DFT results

According to MACE-MPA-0 (machine-learned potential), palladium in Fm-3m has a cell volume (4 atoms) of 62.08 Å³ and a volume per atom of 15.52 Å³. At the PET-OMAD-S (machine-learned potential) level, Al<sub>3</sub>PSbAs in Cm shows a unit cell volume (Z = 4) of 573.3 Å³. At the r2SCAN+U+rVV10 level, iron(III) oxybromide in Pmmn shows a unit cell volume (6 atoms) of 108.2 Å³ and a volume per atom of 18.03 Å³. According to DFT-PBEsol, strontium scandate in Fd-3m has a unit-cell volume of 779.5 Å³ and a number of formula units Z of 8. According to DFT-r2SCAN, cadmium silicon phosphide in P-4m2 has a volume of the unit cell (4 atoms) of 84.93 Å³. At the vdW-DF2 level, the Sr-Au-Ga-Sn compound SrAu<sub>2</sub>GaSn in I-4m2 (remark: doubtful: it relaxed to a cell whose proportions differ from the given one's by over 8%) shows a unit cell volume of 272.7 Å³ and a number of atoms in the cell of 10. According to DFT-r2SCAN, Mg<sub>3</sub>Tc<sub>2</sub>H<sub>15</sub> (magnesium technetium hydride) in R3 has a volume of the conventional unit cell (hexagonal axes) of 561.0 Å³ and a number of formula units Z of 3. At the DFT-r2SCAN level, GdAg7HgSn3Te4Se8 in P1 shows a volume of the conventional unit cell of 713.3 Å³ and a number of atoms in the cell of 24. According to r2SCAN+U+rVV10, NiPtCl<sub>6</sub> (nickel platinum chloride) in P-31c has a volume of the unit cell (Z = 2) of 354.2 Å³. According to DFT-r2SCAN, potassium dihydrogen vanadate in P2<sub>1</sub> has a volume of the unit cell of 217.0 Å³, a number of formula units Z of 2 and a volume per atom of 13.56 Å³. At the SevenNet-l3i5 (machine-learned potential) level, the W-Ru-Co compound W<sub>4</sub>Ru<sub>3</sub>Co in Fmmm shows a unit cell volume (32 atoms) of 469.1 Å³. At the SevenNet-0 (machine-learned potential) level, K<sub>2</sub>HfTeO<sub>6</sub> in Fm-3m shows a unit cell volume (Z = 4) of 528.8 Å³. According to DFT-r2SCAN, the Ag-In compound Ag<sub>5</sub>In<sub>2</sub> in Cccm has a unit cell volume (28 atoms) of 536.5 Å³. According to DFT-r2SCAN, the Hf-Ta-Sn compound HfTa<sub>3</sub>Sn<sub>4</sub> in Fmmm has a unit cell volume (64 atoms) of 1333 Å³ and a volume per atom of 20.83 Å³. At the SevenNet-0 (machine-learned potential) level, Na<sub>2</sub>ClF in P4/mmm shows a unit-cell volume (Z = 1) of 74.84 Å³ and a volume per atom of 18.71 Å³. According to DFT-r2SCAN, Ca<sub>3</sub>TeC<sub>3</sub> in P-6m2 has a unit cell volume of 144.0 Å³ and a number of atoms in the cell of 7. According to EAM (force field), the Ta-Mo compound Ta<sub>4</sub>Mo<sub>5</sub> in I4/mmm has a unit cell volume (Z = 2) of 297.5 Å³ and a volume per atom of 16.53 Å³. According to SG4, In3GaSbAs3 in Amm2 has a volume of the unit cell of 451.3 Å³ and a number of atoms in the cell of 16. At the SevenNet-0 (machine-learned potential) level, Hf3SiO8 in P2/m shows a unit cell volume of 137.6 Å³ and a number of formula units Z of 1. According to DFT-r2SCAN, NaCr<sub>5</sub>Se<sub>8</sub> (sodium chromium selenide) in C2/m has a unit cell volume (28 atoms) of 602.0 Å³. According to PET-OMAD-S (machine-learned potential), BeCd<sub>3</sub>S<sub>2</sub>Se<sub>2</sub> in R3m has a conventional cell volume (hexagonal axes) of 565.0 Å³ and a number of formula units Z of 3. According to PET-OMat-S (machine-learned potential), IrNi<sub>3</sub>Si<sub>4</sub> (iridium nickel silicide) in R3 has a volume of the conventional unit cell (hexagonal axes, Z = 3) of 288.3 Å³. At the HSE06+D3(BJ) level, Bi2Te3-type diindium tritelluride shows a conventional cell volume (hexagonal axes, Z = 3) of 433.9 Å³. At the MACE-MPA-0 (machine-learned potential) level, TaNb<sub>3</sub>C<sub>3</sub> (tantalum niobium carbide) in R3m shows a unit cell volume (hexagonal axes, 21 atoms) of 263.1 Å³.